Computed values

Q: What does r²SCAN give for Mo₃C₂ (No. 167)?
A: The net moment per formula unit is 0.00 μB.

Q: What does HSE06 give for KMn4NCl6 (Pma2)?
A: The net moment per formula unit is 0.00 μB.